r²SCAN with HSE06 band edges gives O on Se's site in CuAuSe4 (space group P21/m) (site 4f at 0.1 0.5 0.31, in the growth that favours it most) a defect formation energy at the valence band maximum (q = 0) of 1.23 eV, a defect formation energy at the valence band maximum (q = -1) of 2.08 eV and a defect formation energy at the valence band maximum (q = -2) of 3.06 eV.
r²SCAN predicts that the (100) surface of TiCoGe (space group F-43m) has a surface energy of 1.80 J m-2.
r²SCAN predicts that Bi₃Mg₂Sb₃O₁₄ (space group #166) has an average volume of bismuth atoms by Bader partitioning of 17.2 Å³, an average volume of magnesium atoms by Bader partitioning of 5.2 Å³, an average volume of antimony atoms by Bader partitioning of 8.9 Å³ and an average volume of oxygen atoms by Bader partitioning of 13.7 Å³.
r²SCAN predicts that BaCuO₂Cl (space group #63) has an energy above the convex hull of 0.0 meV per atom, a cohesion energy of 4.51 eV/atom and a volumetric mass density of 4.33 g/cm^3.
r²SCAN+U gives MgFeSnF₆ (space group #5) a magnitude of the spin contribution to the iron magnetic moment in the presence of SOC of 3.42 μB and a total m_s (with SOC) of 4.00 μB per formula unit.
MACE-MPA-0 (machine-learned potential) predicts that CuGeBiSe (space group #160) has a compression modulus of 47 GPa.
r²SCAN+U gives CsV(SO₄)₂ (space group #147) a spontaneous magnetization of 0.13 T.
r²SCAN with HSE06 band edges predicts that an oxygen monovacancy in clinopyroxene CaMgGe₂O₆ (8f position, fractional coordinates 0.14, 0.26, 0.66, synthesis conditions most favouring the defect) (remark: further charges may be stable) has a defect formation energy at the valence band maximum (q = +2) of -4.42 eV, a defect formation energy at the valence band maximum (q = +1) of -1.33 eV and a defect formation energy at the valence band maximum (q = 0) of 0.63 eV.
r²SCAN+rVV10 gives C20H34N2NiO10 (space group P-1) a magnetic moment of 0.03 μB per atom.
MS-PBEl gives BaSrAu₃Al₄As (space group #25) a formation energy of -0.67 eV/atom.
GGA-PBEsol gives Hf4CN3 (space group Pmmm) a cell volume per atom of 11.5 Å³/atom.
HSE gives C₁₀H₁₂CuN₄O₄ (space group #14) a calculated lowest direct bandgap of 4.21 eV.
r²SCAN gives Ca2FeIr2 (space group Immm) a Ca 3d projected DOS at the Fermi level (states/eV per Ca atom) of 0.23, a Fe 3d projected DOS at the Fermi level (states/eV per Fe atom) of 0.65 and an Ir 5d projected DOS at the Fermi level (states/eV per Ir atom) of 1.16.
r²SCAN predicts that Lu₂Ni₃Si₅ (space group #72) has an interband ε_2 at 3 eV of 16 and an interband ε_2 at 5 eV of 11.
r²SCAN predicts that Au7Ga3Sn (space group C2/m) has a ρλ along the worst axis of 17.2 ×10⁻¹⁶ Ω m².
r²SCAN predicts that NbNi₆Cu (space group #187) has a reflection dip wavelength λ_dip of 510 nm and a reflectance R(λ_dip) of 59 %.